First-principles data

Task: estimate the r2SCAN result for orthorhombic B2Ni3Pd in Fmm2 (+2% [100] uniaxial strain, lateral dimensions fixed).
Answer: average DOS within approximately ±0.2 eV of the Fermi level 0.541 states/eV per atom, elastic strain energy 3.867 meV atom⁻¹ and tension-positive uniaxial stress 6.609 GPa

Task: estimate the r²SCAN with HSE06 band edges result for Sr vacancy in tetragonal SrTiO3 in I4/mcm (in the growth that favours it most) (remark: further charges may be stable; By its imaginary polar vibration the perfect crystal would distort at 0 K, and these numbers are for the undistorted form).
Answer: formation energy (charge +2, Fermi level at VBM) 2.57 eV, formation energy (charge +1, Fermi level at VBM) 3.09 eV, formation energy (charge 0, Fermi level at VBM) 3.83 eV and formation energy (charge -2, Fermi level at VBM) 4.58 eV